crystal, symmetry, system, theory, remark, result
InCuSr₂O₃S, P4/nmm, biaxially strained by -0.8% in the (001) plane, r2SCAN+D3(BJ)-ATM, -, volume per atom 16 A^3/atom
Ga₅InAs₆, P3m1, -, MACE-MPA-0+D3(BJ) (machine-learned potential), -, lowest zone-center optical phonon frequency (negative if imaginary) 32.35 cm⁻¹
TaCuF₆, I4/m, -, r2SCAN shifted to the HSE06 gap, -, static index of refraction (electronic only) 1.68; high-frequency dielectric constant 2.81; n at 589 nm 1.82; static electronic birefringence 0.070; refractive-index anisotropy at 589 nm 0.151; Abbe number V_d 3.7
ZrSSe (010) surface, Pnma, film thickness 7.7 Å, revTPSS, -, VBM depth below vacuum 5.6 eV
Ti₂BaTeO₈, C2/m, -, r²SCAN, -, hole effective mass m_h* at 19° to the [101̄] axis 1.6 m_0; hole effective mass along [010] 1.9 m_0; hole effective mass m_h* at 12° to the [101] axis 41 m_0
La3Al2CrO9, P-3m1, -, r2SCAN+U, -, Al-site V_zz 0.033 ×10²¹ V/m²; η_Q(Al) 0.05; unsigned quadrupole coupling constant (QCC) of Al 0.118 MHz; max. NQR freq. (Al) 0.036 MHz; Cr-site V_zz -0.091 ×10²¹ V/m²; η_Q(Cr) 0.27
SiO₂(101) [P4₁2₁2] on top of ZnPtF₆(011̄2) [R3̄], -, -, r2SCAN+rVV10, -, shortest nearest-neighbor distance across the interface 1.57 Å
IrCa₂, I4/mcm, -, r²SCAN, -, nearest-neighbour Ca–Ir distance 2.98 Å
beta-Si₃N₄, -, magnesium–oxygen defect pair (Mg_Si–Oᵢ), HSE, Mg_Si–O_i(0) can rearrange into a lower defect; Mg_Si–O_i can rearrange into a lower defect, (−/0) defect level above the top of the valence band 0.88 eV; (−/0) defect level below the bottom of the conduction band 4.90 eV
Pb₂Cs₂S₃, P2₁/c, -, r2SCAN+rVV10, -, conduction-band density-of-states effective mass 0.44 m_0; CB effective density of states at room temperature 7.2e+18 cm⁻³; energy difference between the first and second conduction bands 0.37 eV; hole eff. mass 0.63 m_0; valence-band density-of-states effective mass 0.64 m_0; effective DOS N_v (T = 300 K) 1.3e+19 cm⁻³
K3NaPd2F9, P-3m1, -, r²SCAN, -, splitting between the top valence band and the next same-spin band 0.02 eV
BaAcFeO4, I4mm, -, r2SCAN+U, -, formation energy from the elements -2.9 eV/atom